First-principles data

We ran DFT (r2SCAN) on TaWB2 [Amm2] and found that its calculated band gap is 0.0 eV. We ran DFT (r2SCAN) on monoclinic AgYZn [#12] and found that its calculated band gap is 0.0 eV. We ran hybrid DFT (HSE06) on tetragonal ordered Al0.8Ga0.2P [#82] and found that its calculated band gap is 2.3 eV. When orthorhombic GaLaSe2(110) [#26] (10.2-Å-thick slab) is calculated with DFT (r2SCAN), the calculated band gap is 1.1 eV. When K2NiF4-type F4FeK2 is calculated with GW (G₀W₀@r²SCAN), the calculated band gap is 4.7 eV. When hexagonal lead(II) telluride (PbTe) [#194] ([0001] axis strained uniaxially by -1%) is calculated with PBEsol0, the calculated band gap is 0.8 eV. Experimentally, unstrained PbTe (Fm-3m) has a band gap of 0.32 eV (298 K). When orthorhombic RuSiY2 [#38] is calculated with hybrid DFT (HSE06), the calculated band gap is 0.0 eV. When orthorhombic ordered Cs2AuAs0.5P0.5 [#38] is calculated with hybrid DFT (HSE06), the calculated band gap is 1.5 eV. We ran GW (G₀W₀@HSE06) on β-gold monoselenide (start: HSE06) and found that its calculated band gap is 0.4 eV. In experiments on it, the band gap is 0.6 eV (α, bulk). We ran DFT (LDA) on tetragonal ordered KNa0.5Li0.5Se [#115] and found that its calculated band gap is 2.4 eV. We ran hybrid DFT (HSE06) on tetragonal Ni4P2Ta(001) [#136] (5.2-Å-thick slab) and found that its calculated band gap is 0.0 eV. We ran hybrid DFT (HSE06) on orthorhombic Ga2O9Y4 [#60] and found that its calculated band gap is 5.2 eV. We ran hybrid DFT (HSE06) on tetradymite-type Bi2SeTe2 and found that its calculated band gap is 0.7 eV. As measured, it has a band gap of 0.29 eV (maximum of Bi2Te3-Bi2Se3 alloy series, near this composition). We ran hybrid DFT (HSE06) on monoclinic Mo2Nb2TaW6 [#8] and found that its calculated band gap is 0.0 eV. When orthorhombic H8LuSrY [#25] (2/2 superlattice) is calculated with WC, the calculated band gap is 0.0 eV. We ran hybrid DFT (HSE06) on triclinic C32H30Si2 [#2] and found that its calculated band gap is 0.9 eV. We ran hybrid DFT (HSE06) on orthorhombic Rb4P2Se6·4H2O [#58] and found that its calculated band gap is 2.5 eV. We ran hybrid DFT (HSE06) on monoclinic C2H6P2S6 [#14] and found that its calculated band gap is 3.0 eV. When tetragonal Cu2InO4 [#88] is calculated with hybrid DFT (HSE06), the calculated band gap is 1.7 eV. We ran DFT (r2SCAN) on rhombohedral N8Na4Np3Zn [#166] and found that its calculated band gap is 0.9 eV. When triclinic F4InLu3O4 [#1] is calculated with DFT (LDA), the calculated band gap is 2.9 eV. We ran hybrid DFT (HSE06) on monoclinic Ba3CrO9Ta2 [#12] and found that its calculated band gap is 2.3 eV. We ran HSE12s on the (11-20) surface of YIr2O6 [P-31m] (5.2 Å film) (remark: not the ground state) and found that its calculated band gap is 0.8 eV. We ran HSEsol on cubic ordered Cd0.75Zn0.25S [#215] and found that its calculated band gap is 2.3 eV.